Calculated properties

r2SCAN gives the lanthanum vanadium nitride La₂VN₃ (No. 71) an electrons per atom (filled shells, La 5d) of 1.5, a band centre from the Fermi level (filled shells, La 5d) of -2.76 eV, an electrons per atom (filled shells, La 4f) of 0.2, a band centre from the Fermi level (filled shells, La 4f) of -2.09 eV, an electrons per atom (filled shells, V 3d) of 3.2 and a band centre from the Fermi level (filled shells, V 3d) of -2.66 eV.
r2SCAN gives Y3Ru2Ga9 (Immm) an electrons per atom (filled shells, Ga 4p) of 2.2 and a band centre from the Fermi level (filled shells, Ga 4p) of -3.47 eV.